Simulation summary

Q: What does r2SCAN give for hausmannite (trimanganese tetraoxide)?
A: The total magnetic moment is 0.00 μB per formula unit.

Task: estimate the HSE06 result for NdN (neodymium mononitride) (Fm-3m, #225) (remark: other calculations of this phase find no net moment).
Answer: total magnetic moment 3.0 μB per formula unit